Simulation summary

TaNi$_4$B$_2$ [Cmmm, orthorhombic] was studied in r2SCAN, where its nearest neighbours (B–B) equals 1.74 Å, its nearest neighbours (Ni–B) equals 2.09 Å and its nearest neighbours (Ta–B) equals 2.53 Å.